Calculated properties

orthorhombic TaAu3 (Pmmn, orthorhombic) by r²SCAN -> cell volume V 137.9 Å³, number of formula units Z 2
rhombohedral Cr2(SO4)3 (R-3, rhombohedral) by r2SCANh -> unit cell volume (hexagonal axes) 1261 Å³, number of formula units Z 6, volume per atom 12.36 Å³
SrNdSi4 (I-4m2) by r²SCAN -> volume of the unit cell (12 atoms) 261.2 Å³, volume per atom 21.77 Å³
triclinic RbLi2InBr5Cl (P1, triclinic) by PBEsol -> unit cell volume 311.7 Å³, number of formula units Z 1, volume per atom 31.17 Å³
Cd6Te5Se (Cm) by HSE06 -> cell volume (24 atoms) 821.7 Å³
Chevrel phase NaMo6S8 by r²SCAN -> unit cell volume (hexagonal axes) 836.1 Å³, number of formula units Z 3
tetragonal TaNbRh2 (P4/mmm, tetragonal) by r²SCAN -> conventional cell volume 62.48 Å³, number of atoms in the cell 4
orthorhombic BaCaSn (Pnma, orthorhombic) by PBEsol -> conventional cell volume (12 atoms) 438.8 Å³
orthorhombic TiSnSe4 (Imma, orthorhombic) by PET-OMAD-S (machine-learned potential) -> cell volume 574.2 Å³, number of formula units Z 4
rhombohedral Sn4S6TeSe (R3m, rhombohedral) by PBE -> cell volume (hexagonal axes) 958.9 Å³, number of atoms in the cell 36, volume per atom 26.64 Å³
stannite-type Cu2ZnGeS4 by r²SCAN -> cell volume 296.3 Å³, number of formula units Z 2
monoclinic K4Li4Te3Se (Pm, monoclinic) by r²SCAN -> unit cell volume 333.5 Å³, number of atoms in the cell 12
tetragonal RuNiAl2 (P4/mmm, tetragonal) by r²SCAN -> conventional cell volume 49.97 Å³, number of atoms in the cell 4, volume per atom 12.49 Å³
rhombohedral MgSc2Se (R-3m, rhombohedral) by r²SCAN -> unit cell volume (hexagonal axes, 12 atoms) 276.1 Å³
orthorhombic CoVO4 (Cmmm, orthorhombic) by LDA -> unit cell volume (12 atoms) 105.0 Å³
Ba2SrO3 (Cmcm) by rigid-ion Morse (force field) -> conventional cell volume (24 atoms) 470.8 Å³
tetragonal K4HfTe4 (P4_2/nmc, tetragonal) by r2SCAN+rVV10 -> unit cell volume 739.3 Å³, number of formula units Z 2
HoVB4 (Pbam) by PBE -> unit-cell volume 238.6 Å³, number of formula units Z 4
rhombohedral CdS (R3m, rhombohedral) by r²SCAN -> volume of the conventional unit cell (hexagonal axes) 760.2 Å³, number of formula units Z 15, volume per atom 25.34 Å³
trigonal HgZrF6 (P-31c, trigonal) by PBEsol -> unit cell volume (16 atoms) 273.4 Å³
cubic Hg3PbSe4 (P-43m, cubic) by GAM -> unit-cell volume (8 atoms) 282.9 Å³, volume per atom 35.37 Å³
cubic PtCuTi (F-43m, cubic) by PBEsol -> unit cell volume 190.5 Å³, number of formula units Z 4
monoclinic Pt2S3Se (P2_1/m, monoclinic) by HSE06+D3 -> unit cell volume 232.2 Å³, number of formula units Z 2
In2GaAs3 (I-4m2) by LDA -> volume of the unit cell (Z = 2) 307.5 Å³